DFT results

monoclinic CoPd3Ge2Si2 (space group Pm, no. 6) was studied in DFT-PBE, where its volume of the conventional unit cell (Z = 1) equals 119.7 Å³ and its volume per atom equals 14.97 Å³.

monoclinic barium beryllium chloride BaBe2Cl6 (space group C2/c, no. 15) was studied in r2SCAN+rVV10, where its conventional cell volume (36 atoms) equals 909.0 Å³.

triclinic (C2H4O)2(Cl2) (space group P-1, no. 2) was studied in r2SCAN+D4, where its unit cell volume (Z = 1) equals 179.7 Å³.

Within DFT-PBE, triclinic Sn3Si2GeS12 (space group P1, no. 1) is found to have a volume of the conventional unit cell (18 atoms) of 470.9 Å³ and a volume per atom of 26.16 Å³.